DFT results

1. Zr<sub>3</sub>SiO<sub>8</sub> [I-42m, tetragonal]: DFT-r2SCAN static relative permittivity 21.1
2. Li<sub>2</sub>LaAlO<sub>4</sub> (lithium lanthanum aluminum oxide) [I-42m, tetragonal]: DFT-r2SCAN E<sub>hull</sub> 23 meV/atom, cohesive energy 5.75 eV atom⁻¹, density ρ 4.50 g cm⁻³
3. 6H-carborundum, biaxially strained by +1.6% in the (0001) plane: DFT-PBEsol softest optical mode frequency at q = 0 (negative if unstable) 139.8 1/cm, average lattice thermal conductivity at 300 K 280.8 W/m-K, lattice thermal conductivity perpendicular to the c axis at 300 K 317.1 W/m-K, κ<sub>L</sub>,c(300 K) 208.1 W/m-K, mean κ<sub>lat</sub> of the monoisotopic crystal at T = 300 K 311.7 W/m-K [expt.: unstrained SiC (6H, P63mc): thermal conductivity = 5 W/(cm K) (300 K), thermal conductivity = 490 W/(m K) (single crystal, in the basal plane, 300 K, high purity), thermal conductivity = 273 W/(m K) (single crystal, along c, 300 K, semi-insulating)]
4. Ti<sub>2</sub>TaGe (titanium tantalum germanide) [P4/mmm, tetragonal]: DFT-r2SCAN optical dielectric constant (real part, 633 nm) 3.6, optical dielectric constant (imaginary part, 633 nm) 23
5. Cu2GaSnTe4 [I-42m]: r²SCAN+rVV10 interband part of Im ε(ω) at a photon energy of 3 eV 11, interband part of Im ε(ω) at a photon energy of 5 eV 7.8
6. LuRh [Pm-3m], (110) surface: DFT-r2SCAN surface energy 1.63 J m⁻²
7. Zr<sub>6</sub>InC (zirconium indium carbide) [R-3, rhombohedral], B<sub>C</sub>, substituted fraction x = 1/4: r²SCAN+SOC (remark: doubtful: the average over energy may be far from the value at the Fermi level itself, and can even change the other way) DOS within ~0.4 eV of E<sub>F</sub> 0.889 states/eV per atom
8. As2SSe2 [C2/m]: r²SCAN+D3(BJ) enthalpy of formation -0.13 eV atom⁻¹
9. intermetallic Ba<sub>2</sub>MgAg<sub>6</sub>Zn [C2/m, monoclinic]: DFT-r2SCAN abs. cross section per particle volume (small sphere in water, 400–700 nm) 37 μm²/μm³, abs. cross section per particle volume (small sphere in water, 700–1350 nm) 4.8 μm²/μm³
10. Ba2CuIO6 [I4/mmm]: DFT-r2SCAN Ba 5p orbital occupancy per atom 5.9, E<sub>F</sub>-referenced center of mass of the occupied Ba 5p partial DOS -12.09 eV, Cu 3d orbital occupancy per atom 9.6, E<sub>F</sub>-referenced center of mass of the occupied Cu 3d partial DOS -1.20 eV, I 5p orbital occupancy per atom 1.6, E<sub>F</sub>-referenced center of mass of the occupied I 5p partial DOS -7.78 eV
11. MnNiPdAl [I-4m2]: DFT-r2SCAN local magnetic moment on Mn 3.85 Bohr magnetons, local magnetic moment on Ni 0.61 Bohr magnetons, local magnetic moment on Pd 0.24 Bohr magnetons, local magnetic moment on Al -0.05 Bohr magnetons
12. Mg<sub>2</sub>Al<sub>3</sub>TiS<sub>8</sub> (magnesium aluminum titanium sulfide) [R-3m, rhombohedral]: DFT-r2SCAN elastic constant C<sub>11</sub> 146 GPa, elastic constant C<sub>12</sub> 57.8 GPa, elastic constant C<sub>13</sub> 52.7 GPa, elastic constant C<sub>33</sub> 151 GPa, elastic constant C<sub>44</sub> 24.9 GPa, elastic constant C<sub>14</sub> 15.4 GPa